crystal	symmetry	system	functional	result
CdHg3S4	P-43m	on the lattice of MgHg3S4	PBEsol	shear modulus (Hill average) 14.42 GPa; Young's modulus (Hill average) 40.40 GPa; elastic constant C11 78.06 GPa; elastic constant C12 63.18 GPa; elastic constant C44 22.41 GPa; Poisson's ratio (Hill average) 0.401
Zn2GaAl2	I4/mmm, No. 139	-	PET-MAD-S 1.6 (machine-learned potential)	shear modulus (Hill average) 9.15 GPa; Young's modulus (Hill average) 26.23 GPa; elastic constant C11 80.89 GPa; elastic constant C12 75.20 GPa; elastic constant C13 35.90 GPa; elastic constant C33 136.0 GPa